According to DFT-r2SCAN, SrZn(SeO3)2 [P21/c] has a static dielectric constant κ of 7.3.